{"formula": "Ti3V2C2N3", "sg": "R3m", "xc": "GFN1-xTB (tight binding)", "unit cell volume (hexagonal axes, 30 atoms) [Å³]": 260.9}
{"formula": "SrMgGe", "sg": "Pnma", "xc": "PBE", "unit cell volume [Å³]": 314.5, "number of formula units Z": 4, "volume per atom [Å³]": 26.21}
{"formula": "Y6In2HfN9", "sg": "P-31m", "xc": "r2SCAN", "unit cell volume [Å³]": 248.4, "number of formula units Z": 1}
{"formula": "LaThNi4", "sg": "F-43m", "xc": "r2SCAN", "unit cell volume [Å³]": 387.4, "number of atoms in the cell": 24}
{"formula": "Ba2ZrSnO6", "sg": "P4/mmm", "xc": "PBE", "unit cell volume (Z = 1) [Å³]": 149.4, "volume per atom [Å³]": 14.94}
{"formula": "CdAt2", "sg": "I-42d", "xc": "r2SCAN", "unit cell volume [Å³]": 557.4, "number of formula units Z": 4}
{"formula": "Ti3Ru5", "sg": "P-6m2", "xc": "r2SCAN", "unit cell volume [Å³]": 115.7, "number of atoms in the cell": 8}
{"formula": "GeSi3C3Sn", "sg": "P3m1", "xc": "PBEsol", "unit cell volume (Z = 1) [Å³]": 111.6}
{"formula": "MnNiGa3", "sg": "P3m1", "xc": "r2SCAN", "unit cell volume [Å³]": 73.75, "number of atoms in the cell": 5, "volume per atom [Å³]": 14.75}
{"formula": "MoTeO6", "sg": "R-3", "xc": "r2SCAN+U", "unit cell volume (hexagonal axes) [Å³]": 288.7, "number of atoms in the cell": 24}
{"formula": "CsKMnH6", "sg": "F-43m", "xc": "MACE-MPA-0 (machine-learned potential)", "unit cell volume [Å³]": 638.3, "number of atoms in the cell": 36}
{"formula": "SrLaAuSe3", "sg": "Cmcm", "xc": "r2SCAN+rVV10", "unit cell volume (24 atoms) [Å³]": 643.4}
{"formula": "Y2GeS", "sg": "I-42d", "xc": "PBEsol", "unit cell volume (16 atoms) [Å³]": 488.0, "volume per atom [Å³]": 30.50}
{"formula": "Hf3Fe2Ni", "sg": "P4/mmm", "xc": "PBEsol", "unit cell volume [Å³]": 90.47, "number of atoms in the cell": 6}
{"formula": "K5PtO2Te", "sg": "P4/mmm", "xc": "r2SCAN+rVV10", "unit cell volume (Z = 1) [Å³]": 259.3}
{"formula": "B1 lead selenide", "xc": "BEEF-vdW", "unit cell volume [Å³]": 247.5, "number of atoms in the cell": 8, "volume per atom [Å³]": 30.94}